r2SCAN meta-GGA predicts that the (100) face of FeSbTe (P2₁/c, No. 14) (treated as non-magnetic) has a surface energy of 0.72 J m⁻². DFT (PBEsol) gives LiCo₂P₂ (I4/mmm, No. 139) a lowest zone-centre optic mode frequency (negative when imaginary) of 214.9 cm^-1. r²SCAN with HSE06 band edges predicts that Mn on Ta's site in B-Ta2O5 (C2/c) (in the growth that favours it most) has a defect formation energy at the valence band maximum (q = 0) of 2.18 eV, a defect formation energy at the valence band maximum (q = -1) of 3.40 eV, a defect formation energy at the valence band maximum (q = -2) of 6.30 eV and a defect formation energy at the valence band maximum (q = -3) of 9.72 eV. r2SCAN meta-GGA predicts that MgZrPt₂Zn₂ (P3̄m1, No. 164) has a real part of the relative permittivity at 633 nm of -4.6 and an imaginary dielectric function ε_2(633 nm) of 17. r²SCAN+SOC predicts that hole carriers in double perovskite LiBa₂ReO₆ (Fm3̄m, No. 225) has a (S²σ/τ)_max at room temperature of 37 ×10¹⁰ W/(m K² s), a (S²σ/τ)_max at T = 600 K of 57 ×10¹⁰ W/(m K² s) and a (S²σ/τ)_max at T = 900 K of 62 ×10¹⁰ W/(m K² s). r2SCAN meta-GGA predicts that Ca₂Co₅C₄ (Fmmm, No. 69) has a magnetic moment of 0.07 Bohr magnetons per atom. r2SCAN meta-GGA predicts that BaPdPtAu₃ (P6̄m2, No. 187) has an average Bader charge of Ba of 1.38 e, an average Bader charge of Pd of -0.15 e, an average Bader charge of Pt of -0.45 e and an average Bader charge of Au of -0.26 e. HSE12s predicts that a (100)-oriented slab of Zn₂Ge₃O₈ (around 10 Å in thickness, indices relative to the ordered structure's axes, outermost Zn exchanged for Mg) has a CBM depth below vacuum of 1.92 eV. r2SCAN meta-GGA gives Li₅Zr₃S₈ (R3̄m, No. 166) an ε_2^inter(0.5 eV) of 0.81, an ε_2^inter(0.75 eV) of 0.16, an ε_2^inter(1 eV) of 0.08, an ε_2^inter(1.25 eV) of 0.95, an ε_2^inter(1.5 eV) of 0.35 and an ε_2^inter(2 eV) of 0.91. r2SCAN meta-GGA gives RhPdPt2 (R-3m) a mean-field ordering temperature of 665 K, a Weiss temperature of 624 K and a bandwidth of the spin-wave dispersion of 845 meV. r²SCAN's bands fitted to HSE06's (with spin-orbit coupling) predicts that Ca₃Al₂P₄ (C2/c, No. 15) has a HSE06+SOC band gap of the bands used of 1.90 eV. r2SCAN meta-GGA gives Cu₂ZnO₄ (Fd3̄m, No. 227) a Cu RMS displacement per axis at 298 K of 0.060 Å, a Zn RMS displacement per axis at 298 K of 0.073 Å and an O RMS displacement per axis at 298 K of 0.070 Å.